Li2PbCdBr6 (space group R3); r2SCAN+rVV10; hole effective mass in the ab plane: 1.5 m0; effective mass of holes in the c direction: 8.7 m0
CsLa2CuS4 (space group Cmcm); r2SCAN+rVV10; hole effective mass along a: 1.5 m0; effective mass of holes in the c direction: 4.0 m0; b-axis hole effective mass: 25 m0